Simulation summary

At the hybrid DFT (HSE06) level, Cr3Ta4 (P6/mmm, No. 191) ([0001] axis strained uniaxially by +2.4%) shows a density of states within about 0.2 eV of the Fermi level of 0.584 states/eV per atom, an energy relative to the unstrained cell of 8.342 meV/atom and a uniaxial stress, positive in tension of 7.238 GPa. According to r²SCAN+SOC, Ga3AlNAs3 (Amm2) (remark: doubtful: it includes the strain energy of another functional's geometry) has a formation energy of -0.29 eV per atom. According to r²SCAN+rVV10, the (110) surface of half-Heusler CoGeNb (18.0 Å thick layer) (remark: doubtful: it includes the strain energy of another functional's geometry) has a surface energy of 2.93 J/m². According to DFT (r2SCAN), the (110) surface of Li2O (Fm-3m, No. 225) (half a plane of Li2O termination above Li2O) has a filled surface states above valence top of 0.31 eV, an empty surface states below conduction bottom of 1.97 eV and a tensile surface stress averaged over directions of 0.7 N/m. At the PBEsol+DMFT level, PrTiGe (P4/nmm) shows a largest lasting moment of a d shell in the paramagnet of 0.344 μB, a largest instantaneous moment of a d shell of 1.651 μB and a mass enhancement of the quasiparticles of 1.207. According to DFT-PBEsol, CoZn5 (R32, No. 155) has a lowest optical phonon at the zone centre (negative if imaginary) of 110.7 cm⁻¹. According to DFT (r2SCAN), a neutral missing O atom in Cd3O8V2 (Pmc21, No. 26) (oxygen chemical potential at its upper limit) has a formation energy of 4.13 eV. According to r²SCAN+rVV10, AgFrS (Cmcm, No. 63) has a hole mass (harmonic mean over directions) of 1.068 m_e. According to r²SCAN+rVV10 shifted to the HSE06 gap, Bi2KNa5 (P3m1, No. 156) has a computed onset above band gap of 0.18 eV, an onset of direct absorption at 10 per μm of 1.81 eV, a direct absorption at 589 nm of 28 per μm and an efficiency of an ideal solar cell 0.5 μm thick by direct absorption of 3.1 %. At the r²SCAN+rVV10 level, TlAgScCl5 (C2/c) shows an energy above hull of 37 meV/atom, a cohesive energy of 3.75 eV/atom, a density of 4.26 g/cm³ and a formation energy with spin-orbit coupling of -1.687 eV/atom. At the DFT-PBEsol level, Al4Fe3Mn (P4/mmm, No. 123) shows a density of states within about 0.2 eV of the Fermi level of 0.961 states/eV per atom, a spin polarisation near the Fermi level of -66.15 %, a largest spin moment on one atom of 2.156 μB, a magnetocrystalline anisotropy (positive for an easy axis) of 0.048 meV/atom, a magnetocrystalline anisotropy per volume (positive for an easy axis) of 0.646 MJ/m³ and an orbital moment of the most magnetic element of 0.043 μB. According to PET-OMAD-S+D3(BJ) (machine-learned potential), S4SeTi (P2/m, No. 10) (at the lattice parameters of ZrSeS4) has a shear modulus (Hill average) of 19.43 GPa, a Young's modulus (Hill average) of 44.65 GPa and a Poisson's ratio (Hill average) of 0.149. At the DFT (r2SCAN) level, Ag2Ga3Zn (C2/m, No. 12) shows a width of hyperbolic range of 0.00 eV and a mean interband ε2 from 800 to 2500 nm of 58. According to DFT (r2SCAN), In3Pt12Zr (P4/mmm, No. 123) has a nearest neighbours (Pt–In) of 2.82 Å, a nearest neighbours (Pt–Pt) of 2.82 Å and a nearest neighbours (Zr–Pt) of 2.82 Å. At the hybrid DFT (HSE06) level, Ga4MgSr (P-6m2, No. 187) shows a lowest optical phonon at the zone centre (negative if imaginary) of 82.33 cm⁻¹. At the DFT (r2SCAN) level, Cr4MgSe8 (F-43m, No. 216) (at a temperature of 600 K) shows a cubic forces at classical thermal displacements percent of harmonic of 29, a four phonon percent of heat carrying phonons scattering of 16 and a tunnelling percent of conductivity of 10. At the SevenNet-0 (machine-learned potential) level, In3Mn2Ni (P4/mmm, No. 123) ((110) biaxial strain, ε = +2%) shows a volume of 17.6 Å³ per atom. At the GAM level, CoH6K2Mg (P-3m1, No. 164) shows a volume of 14.6 Å³ per atom. According to HSE06+SOC, holes in Cd2Se3Zn (Imm2, No. 44) has a highest power factor over relaxation time (300 K) of 6.5 ×10¹⁰ W/(m K² s), a highest power factor over relaxation time (600 K) of 23 ×10¹⁰ W/(m K² s) and a highest power factor over relaxation time (900 K) of 47 ×10¹⁰ W/(m K² s). According to DFT-PBEsol, Na3VTe4 (R3m) has an elastic constant C44 of 6.15 GPa, a Poisson's ratio (Hill average) of 0.416, a longitudinal speed of sound in a polycrystal of 2.382 km/s, a transverse speed of sound in a polycrystal of 0.901 km/s and an elastic Debye temperature of 98.77 K. At the DFT (r2SCAN) level, In2LiNaSe4 (I-4, No. 82) shows a lowest optical phonon at the zone centre (negative if imaginary) of 57.09 cm⁻¹, a mean electronic relative permittivity of 5.027, a long-wavelength refractive index (mean over directions) of 2.242 and a birefringence (extraordinary less ordinary index) of 0.077. According to r²SCAN with HSE06 band edges, N vacancy in Mg2InPN4 (Pmn21) (site 4b at 0.21 0.82 0.1) has an emission width at 300 K (hole capture at charge 0) of 0.49 eV. According to DFT (r2SCAN), Mn3P4 (C2/m, No. 12) has a states at the Fermi level of 0.31 per eV per atom. According to r²SCAN+rVV10, C8H20NiO8 (P-1, No. 2) has a formation energy of -0.67 eV per atom.